compound, symmetry, case, theory, remark, result
wurtzite AlN, P63mc, defect pair of a missing Al atom and Zn replacing Al (v_Al–Zn_Al), PBE0, Zn_Al–v_Al(+1) can rearrange into a lower defect; Zn_Al–v_Al can rearrange into a lower defect; v_Al can rearrange into a lower defect, Eb (energy cost of separating the pair) for (Zn_Al-v_Al)⁺¹ formed from Zn_Al⁰ + v_Al⁺¹ 0.18 eV
monoclinic HfO2, P21/c, C on O's site next to interstitial Li, PBE0, the host may rearrange around C_O–Li_i(+7); C_O–Li_i(+7) may not be converged; the host may rearrange around C_O(+6); C_O(+6) may not be converged, Eb (energy cost of separating the pair) for (C_O-Li_i)⁺⁷ formed from C_O⁺⁶ + Li_i⁺¹ -0.90 eV
quartz-type GeO2, -, defect pair of N replacing O and Al replacing Ge (N_O–Al_Ge), HSE06, Al_Ge–N_O(+2) has rearranged away from the named sites; the host may rearrange around Al_Ge–N_O(+2); the host may rearrange around N_O(+2), Eb (energy cost of separating the pair) for (Al_Ge-N_O)⁺² formed from Al_Ge⁰ + N_O⁺² 2.15 eV
c-In2O3, -, defect pair of a missing O atom and Ti replacing In (v_O–Ti_In), HSE06, -, Eb (energy cost of separating the pair) for (Ti_In-v_O)⁺³ formed from Ti_In⁺¹ + v_O⁺² -0.30 eV; Eb (energy cost of separating the pair) for (Ti_In-v_O)⁺¹ formed from Ti_In⁺¹ + v_O⁺¹ + e⁻ -0.18 eV
cubic Y2O3, Ia-3, defect pair of an O interstitial and an O interstitial (O_i–O_i), r²SCAN, O_i–O_i(-4) is lower with its parts further apart, Eb (energy cost of separating the pair) for (O_i-O_i)⁻⁴ formed from O_i⁻² + O_i⁻² -1.30 eV
alpha-Al2O3, R-3c, C on Al's site next to Hf on Al's site, HSE06, -, Eb (energy cost of separating the pair) for Fermi level at the valence band maximum -0.14 eV; Eb (energy cost of separating the pair) for Fermi level in the middle of the gap 0.72 eV
zinc-blende GaAs, F-43m, defect pair of Se replacing As and In replacing Ga (Se_As–In_Ga), r²SCAN, -, Eb (energy cost of separating the pair) for (In_Ga-Se_As)⁺¹ formed from In_Ga⁰ + Se_As⁺¹ 0.09 eV
beta-Si3N4, -, defect pair of an O interstitial defect and P replacing Si (O_i–P_Si), r²SCAN, the host may rearrange around O_i(-2), Eb (energy cost of separating the pair) for (P_Si-O_i)⁻¹ formed from P_Si⁺¹ + O_i⁻² 1.90 eV
α-SnO, P4/nmm, defect pair of Y replacing Sn and Y replacing Sn (Y_Sn–Y_Sn), HSE06, -, Eb (energy cost of separating the pair) for Fermi level at the valence band maximum 0.25 eV; Eb (energy cost of separating the pair) for Fermi level in the middle of the gap 0.25 eV
c-Si, -, defect pair of an O interstitial defect and a substitutional In atom (O_i–In_Si), HSE06, -, Eb (energy cost of separating the pair) for Fermi level at the valence band maximum 0.14 eV; Eb (energy cost of separating the pair) for Fermi level in the middle of the gap -0.19 eV; Eb (energy cost of separating the pair) for Fermi level at the conduction band minimum -0.19 eV; Eb (energy cost of separating the pair) for neutral pair from neutral constituents 0.03 eV
rutile SnO2, -, defect pair of a missing Sn atom and a missing O atom (v_Sn–v_O), HSE06, v_O–v_Sn can rearrange into a lower defect; v_Sn can rearrange into a lower defect, Eb (energy cost of separating the pair) for (v_O-v_Sn)⁻¹ formed from v_O⁺² + v_Sn⁻³ 4.27 eV; Eb (energy cost of separating the pair) for (v_O-v_Sn)⁻² formed from v_O⁺¹ + v_Sn⁻³ 4.75 eV
4H-SiC, -, defect pair of N replacing C and B replacing C (N_C–B_C), r²SCAN, -, Eb (energy cost of separating the pair) for (B_C-N_C)⁺¹ formed from B_C⁰ + N_C⁺¹ 0.14 eV; Eb (energy cost of separating the pair) for (B_C-N_C)⁰ formed from B_C⁻¹ + N_C⁺¹ 0.52 eV
baddeleyite (ZrO2), -, defect pair of Sc replacing Zr and Al replacing Zr (Sc_Zr–Al_Zr), r²SCAN, -, Eb (energy cost of separating the pair) for (Al_Zr-Sc_Zr)⁻² formed from Al_Zr⁻¹ + Sc_Zr⁻¹ -0.09 eV
wurtzite GaN, P63mc, In on Ga's site next to Mn on Ga's site, HSE06, -, Eb (energy cost of separating the pair) for (In_Ga-Mn_Ga)⁺² formed from In_Ga⁰ + Mn_Ga⁺² 0.11 eV; Eb (energy cost of separating the pair) for (In_Ga-Mn_Ga)⁺¹ formed from In_Ga⁰ + Mn_Ga⁺¹ 0.13 eV; Eb (energy cost of separating the pair) for (In_Ga-Mn_Ga)⁰ formed from In_Ga⁰ + Mn_Ga⁰ 0.13 eV; Eb (energy cost of separating the pair) for (In_Ga-Mn_Ga)⁻¹ formed from In_Ga⁰ + Mn_Ga⁻¹ -0.02 eV
wurtzite ZnO, P63mc, Ag on Zn's site next to N on O's site, PBE0, -, Eb (energy cost of separating the pair) for (Ag_Zn-N_O)⁺² formed from Ag_Zn⁰ + N_O⁺² 2.10 eV; Eb (energy cost of separating the pair) for (Ag_Zn-N_O)⁰ formed from Ag_Zn⁰ + N_O⁰ 0.87 eV; Eb (energy cost of separating the pair) for (Ag_Zn-N_O)⁻¹ formed from Ag_Zn⁻¹ + N_O⁰ 0.73 eV
alpha-quartz SiO2, P3221, B on Si's site next to Sn on Si's site, HSE06, -, Eb (energy cost of separating the pair) for neutral pair from neutral constituents 0.37 eV
ordered Hf0.5Zr0.5O2, Pc, "defect pair of a H interstitial defect and W replacing Hf (H_i–W_Hf), an ordered alloy", HSE06, some electrons of W_Hf–H_i(-5) may be the host's own; W_Hf–H_i(-5) may not be converged; the host may rearrange around W_Hf–H_i(-5); some electrons of W_Hf(-4) may be the host's own, Eb (energy cost of separating the pair) for (W_Hf-H_i)⁻⁵ formed from W_Hf⁻⁴ + H_i⁻¹ 0.25 eV
wurtzite BeO, P63mc, defect pair of a missing O atom and F replacing O (v_O–F_O), HSE06, -, Eb (energy cost of separating the pair) for (F_O-v_O)⁺³ formed from F_O⁺¹ + v_O⁺² -1.11 eV; Eb (energy cost of separating the pair) for (F_O-v_O)⁺¹ formed from F_O⁺¹ + v_O⁰ 0.06 eV; Eb (energy cost of separating the pair) for (F_O-v_O)⁰ formed from F_O⁰ + v_O⁰ 1.17 eV; Eb (energy cost of separating the pair) for (F_O-v_O)⁻¹ formed from F_O⁻¹ + v_O⁰ 1.23 eV
zinc-blende GaSb, -, defect pair of a H interstitial defect and a Ga-on-Sb antisite (H_i–Ga_Sb), HSE06, -, Eb (energy cost of separating the pair) for Fermi level in the middle of the gap 1.41 eV
monoclinic Ga2O3, -, defect pair of a Ga interstitial and S replacing O (Ga_i–S_O), PBE0, S_O–Ga_i(+3) may not be converged, Eb (energy cost of separating the pair) for (S_O-Ga_i)⁺³ formed from S_O⁰ + Ga_i⁺³ 0.35 eV
2H-MoS2, -, defect pair of N replacing S and C replacing S (N_S–C_S), HSE06, -, Eb (energy cost of separating the pair) for Fermi level at the valence band maximum 0.60 eV; Eb (energy cost of separating the pair) for Fermi level in the middle of the gap 0.80 eV; Eb (energy cost of separating the pair) for neutral pair from neutral constituents 0.60 eV
rhombohedral LaAlO3, R-3c, defect pair of a missing La atom and Sr replacing La (v_La–Sr_La), PBE0, -, Eb (energy cost of separating the pair) for (Sr_La-v_La)⁻³ formed from Sr_La⁻¹ + v_La⁻² -0.20 eV; Eb (energy cost of separating the pair) for (Sr_La-v_La)⁻⁴ formed from Sr_La⁻¹ + v_La⁻³ -0.37 eV
cubic InP, F-43m, defect pair of N replacing P and N replacing P (N_P–N_P), HSE06, -, Eb (energy cost of separating the pair) for Fermi level at the valence band maximum -0.12 eV; Eb (energy cost of separating the pair) for Fermi level in the middle of the gap -0.12 eV; Eb (energy cost of separating the pair) for Fermi level at the conduction band minimum -0.12 eV; Eb (energy cost of separating the pair) for neutral pair from neutral constituents -0.12 eV
InGaZnO4, P2/m, "defect pair of N replacing O and Al replacing Zn (N_O–Al_Zn), an ordered alloy", PBE0, Al_Zn–N_O(+5) has rearranged away from the named sites; Al_Zn–N_O(+5) may not be converged; the host may rearrange around Al_Zn–N_O(+5); N_O(+4) may not be converged, Eb (energy cost of separating the pair) for (Al_Zn-N_O)⁺⁵ formed from Al_Zn⁺¹ + N_O⁺⁴ -1.95 eV